Simulation summary

When Co2Ni3Cu (P-3m1) is calculated with PBEsol+DMFT, the γ is 113.70 mJ/(mol K²).

We ran PBEsol+DMFT on a (110) film of V2MoMn (about 8 Å thick) and found that its γ is 14.984 mJ/(mol K²).